Calculated properties

MACE-MPA-0 (machine-learned potential) gives Mn4Fe4Co (I4/mmm) a volume of the unit cell of 208.8 Å³ and a number of formula units Z of 2.
r2SCAN meta-GGA gives SRO (P63/mmc) a unit cell volume (Z = 4) of 252.6 Å³.
r²SCAN+rVV10 gives Ca5Sn2As6 (Pbam) a cell volume (26 atoms) of 660.1 Å³.
rigid-ion Morse (force field) gives geikielite (magnesium metatitanate) (R-3) a unit cell volume (hexagonal axes) of 317.1 Å³ and a number of formula units Z of 6.
r2SCAN meta-GGA predicts that NaSr4N2I3 (R-3m) has a unit cell volume (hexagonal axes) of 837.6 Å³ and a number of atoms in the cell of 30.
r2SCAN meta-GGA gives YSnF7 (Imm2) a cell volume V of 276.7 Å³ and a number of formula units Z of 2.
PET-OMat (a learned potential that was trained on PBE), at its own relaxed structure and not DFT's gives L12 YPt3 (Pm-3m) a unit cell volume of 69.92 Å³ and a number of atoms in the cell of 4.
r2SCAN meta-GGA predicts that NbTiSi2 (Amm2) has a volume of the unit cell (Z = 2) of 120.2 Å³ and a volume per atom of 15.02 Å³.
PET-OMat-S (machine-learned potential) gives Zr3Ir6Fe2Co (C2/m) a conventional cell volume of 359.1 Å³, a number of formula units Z of 2 and a volume per atom of 14.96 Å³.
DFT (PBEsol) gives FeCoAlSi (F-43m) a unit-cell volume (Z = 4) of 170.1 Å³.
MACE-MPA-0 (machine-learned potential) gives YRu3AlSn (P63/mmc) a unit cell volume (12 atoms) of 218.0 Å³.
r2SCAN meta-GGA predicts that WSiO4 (I41md) has a cell volume V (24 atoms) of 226.9 Å³.